With r2SCAN, we obtain for La₄Mg₃ intermetallic (#139) a hull distance of 71 meV atom⁻¹, a cohesive energy (E_coh) of 3.02 eV atom⁻¹, a density of states at the Fermi level of 0.96 per eV per atom, a band value of the electronic specific heat coefficient of 15.82 mJ/(mol K²) and a density ρ of 4.68 g/cc.
With r2SCAN, we obtain for Ag2ZnAl (P2/m) a hull distance of 37 meV atom⁻¹, a cohesive energy (E_coh) of 2.71 eV atom⁻¹, a density of states at the Fermi level of 0.26 per eV per atom, a band value of the electronic specific heat coefficient of 2.44 mJ/(mol K²) and a density ρ of 8.00 g/cc.
With r2SCAN, we obtain for the strontium lanthanum palladium phosphide SrLaPd₂P₂ (#164) a hull distance of 0.0 meV atom⁻¹, a cohesive energy (E_coh) of 4.75 eV atom⁻¹, a density of states at the Fermi level of 0.23 per eV per atom, a band value of the electronic specific heat coefficient of 3.24 mJ/(mol K²) and a density ρ of 6.43 g/cc.
With r2SCAN, we obtain for ZrCo₂Ga₅ intermetallic (#139) a hull distance of 20 meV atom⁻¹, a cohesive energy (E_coh) of 4.02 eV atom⁻¹, a density of states at the Fermi level of 0.38 per eV per atom, a band value of the electronic specific heat coefficient of 7.20 mJ/(mol K²) and a density ρ of 8.04 g/cc.
With r2SCAN, we obtain for Pr6Pd13Cd4 (Im-3m) a hull distance of 0.0 meV atom⁻¹, a density of states at the Fermi level of 0.30 per eV per atom, a band value of the electronic specific heat coefficient of 16.3 mJ/(mol K²) and a density ρ of 9.35 g/cc.
With r2SCAN, we obtain for the plutonium platinum indium germanide Pu₃PtIn₃Ge₂ (#189) a hull distance of 0.0 meV atom⁻¹, a cohesive energy (E_coh) of 4.07 eV atom⁻¹, a density of states at the Fermi level of 0.79 per eV per atom, a band value of the electronic specific heat coefficient of 16.65 mJ/(mol K²), a density ρ of 11.38 g/cc and a formation enthalpy with spin-orbit coupling of -0.676 eV atom⁻¹.
Calculations on NiCu5Al2 (Pbam) with r2SCAN yield a hull distance of 37 meV atom⁻¹, a cohesive energy (E_coh) of 4.15 eV atom⁻¹, a density of states at the Fermi level of 0.37 per eV per atom, a band value of the electronic specific heat coefficient of 6.96 mJ/(mol K²) and a density ρ of 7.53 g/cc.
Calculations on Te₃Se (#65) with r²SCAN+rVV10 yield a hull distance of 107 meV atom⁻¹, a cohesive energy (E_coh) of 2.46 eV atom⁻¹, a density of states at the Fermi level of 0.57 per eV per atom, a band value of the electronic specific heat coefficient of 5.40 mJ/(mol K²), a density ρ of 6.55 g/cc and a formation enthalpy with spin-orbit coupling of 0.089 eV atom⁻¹.
With r²SCAN+rVV10, we obtain for the nickel palladium telluride NiPdTe₄ (#10) a hull distance of 6 meV atom⁻¹, a cohesive energy (E_coh) of 3.52 eV atom⁻¹, a density of states at the Fermi level of 0.48 per eV per atom, a band value of the electronic specific heat coefficient of 6.72 mJ/(mol K²), a density ρ of 7.94 g/cc and a formation enthalpy with spin-orbit coupling of -0.287 eV atom⁻¹.
Calculations on Sc₃Pt₂Ga₄ intermetallic (#12) with r2SCAN yield a hull distance of 17 meV atom⁻¹, a cohesive energy (E_coh) of 4.86 eV atom⁻¹, a density of states at the Fermi level of 0.29 per eV per atom, a band value of the electronic specific heat coefficient of 6.03 mJ/(mol K²), a density ρ of 8.61 g/cc and a formation enthalpy with spin-orbit coupling of -0.990 eV atom⁻¹.
With r2SCAN, we obtain for the zirconium zinc telluride Zr₆ZnTe₂ (#189) a hull distance of 0.0 meV atom⁻¹, a cohesive energy (E_coh) of 5.08 eV atom⁻¹, a density of states at the Fermi level of 0.41 per eV per atom, a band value of the electronic specific heat coefficient of 8.64 mJ/(mol K²), a density ρ of 7.34 g/cc and a formation enthalpy with spin-orbit coupling of -0.611 eV atom⁻¹.
With r2SCAN, we obtain for Dy2BiO2 (I4/mmm) (remark: 4f levels left out) a hull distance of 0.0 meV atom⁻¹, a density of states at the Fermi level of 0.12 per eV per atom, a band value of the electronic specific heat coefficient of 1.35 mJ/(mol K²), a density ρ of 9.39 g/cc and a formation enthalpy with spin-orbit coupling of -2.975 eV atom⁻¹.